DFT-r2SCAN gives tetragonal AgCa2Zn7 (P-4m2) a width of the hyperbolic frequency range of 0.00 eV and an average imaginary part of the interband relative permittivity (800–2500 nm) of 34.